DFT results

Crystal	Space group	System	Theory	Remark	Result
Ga3Mg4	P63/m	-	r²SCAN	-	electrons per atom (filled shells, Ga 4s) 1.5; band centre from the Fermi level (filled shells, Ga 4s) -5.86 eV; electrons per atom (filled shells, Ga 4p) 2.8; band centre from the Fermi level (filled shells, Ga 4p) -3.18 eV
Mg4NiSn	Immm	-	r²SCAN	-	states at Fermi level with spin-orbit coupling 0.25 per eV per atom
Hg2P2Se6	C2/c	selenium monovacancy (VSe), 8f site at (0.21, 0.11, 0.16), most favorable growth conditions for the defect	r²SCAN+rVV10 with HSE06 band edges	-	formation energy with Fermi level at valence band top (charge 0) 0.36 eV; formation energy with Fermi level at valence band top (charge -1) 2.22 eV; formation energy with Fermi level at valence band top (charge -2) 3.85 eV
MnO6SrTe	P312	at a temperature of 600 K	r²SCAN+U	-	frequency below which heat is carried (50%) 78 cm-1; frequency below which heat is carried (90%) 250 cm-1
ordered Nb2Ga0.5Al0.5C	P-6m2	-	r²SCAN	-	states at the Fermi level per eV per atom of its element (Nb 4d) 0.72; states at the Fermi level per eV per atom of its element (Ga 4s) 0.004; states at the Fermi level per eV per atom of its element (Ga 4p) 0.11; states at the Fermi level per eV per atom of its element (Al 3p) 0.12; states at the Fermi level per eV per atom of its element (C 2p) 0.064
SiZn2	Fm-3m	-2% isotropic strain within the (001) plane	r²SCAN	without LO-TO splitting	top optical phonon 256 cm⁻¹
F_i at the TiSi(001)/Si(111) interface	-	incorporated dose: 1.95x10^14 at/cm2	HSE06	another sort of site lies lower; an idealized interface; the same calculation in r2SCAN failed its lab check	electron barrier 0.07 eV; hole barrier 1.08 eV
GeS6Si2	C2/c	at a temperature of 600 K	r²SCAN	-	cubic forces at classical thermal displacements percent of harmonic 23; four phonon percent of heat carrying phonons scattering 28; tunnelling percent of conductivity 20
Nb4SnB3	P63/mmc	-	r²SCAN	-	volume 14 Å³ per atom
Au5Rh3Ta4	Cm	-	GGA-PBEsol	-	volume 16 Å³ per atom
Hf2Nb2Zn	I4/mmm	-	r²SCAN	-	electrons per atom (filled shells, Hf 5d) 3.2; band centre from the Fermi level (filled shells, Hf 5d) -1.71 eV; electrons per atom (filled shells, Nb 4d) 4.4; band centre from the Fermi level (filled shells, Nb 4d) -1.65 eV; electrons per atom (filled shells, Zn 3d) 9.9; band centre from the Fermi level (filled shells, Zn 3d) -7.23 eV
Pr2O2Te	I4/mmm	(100) surface, 4.0 Å film	r²SCAN	-	surface ionization energy 3.8 eV
Ag3Cu(11-20) surface	R-3m	thickness t = 12.7 Å	r²SCAN	-	surface energy 1.1 J/m²
ordered CaCuP0.5As0.5	P-6m2	-	MACE-MPA-0 (machine-learned potential)	-	lowest optical phonon at the zone centre (negative if imaginary) 83.88 cm⁻¹
BaFe2H6(10-11) surface	P6/mmm	thickness t = 6.2 Å	HSE06	doubtful: it includes the strain energy of another functional's geometry	surface energy 0.5 J/m²
ordered RbCuSe0.5S0.5	Amm2	-	r²SCAN+rVV10	-	nearest neighbours (Cu–S) 2.14 Å; nearest neighbours (Cu–Se) 2.27 Å; nearest neighbours (Rb–S) 3.33 Å; nearest neighbours (Rb–Se) 3.40 Å
InIr4La2Sn3	P-4m2	-	r²SCAN	-	states at the Fermi level per eV per atom of its element (La 5d) 0.84; states at the Fermi level per eV per atom of its element (La 4f) 0.11; states at the Fermi level per eV per atom of its element (Ir 5d) 0.54; states at the Fermi level per eV per atom of its element (In 5s) 0.051; states at the Fermi level per eV per atom of its element (In 5p) 0.62; states at the Fermi level per eV per atom of its element (Sn 5s) 0.043
ordered KZnAs0.5P0.5	P-6m2	-	r²SCAN+rVV10	-	energy of formation -0.6 eV per atom
KAu (potassium auride)	Fm-3m	(100) slab	r²SCAN	-	surface energy 0.1 J/m²
FeNiO5P	Pnma	-	r²SCAN+U	-	energy above hull 0.0 meV/atom; density 4.33 g/cm³
TiCr2	Fd-3m	dilute Zn solute	r²SCAN	-	heat of solution of Zn 0.70 eV; heat of solution of Zn at saturation 1.24 eV; change of volume by one atom of Zn 2.5 Å³
HfTiN2O	I4mm	-	GGA-PBEsol	-	lowest optical phonon at the zone centre (negative if imaginary) 174.6 cm⁻¹
chalcopyrite BCuSe2	I-42d	-	r²SCAN	signs depend on the cell's orientation	piezoelectric strain coefficient (d14) -0.5 pC/N; piezoelectric strain coefficient (d36) -3.3 pC/N
Al3Au2La2	C2/m	-	r²SCAN	-	reflectance (450 nm) 55 %; reflectance (550 nm) 58 %; reflectance (633 nm) 59 %; reflectance (650 nm) 59 %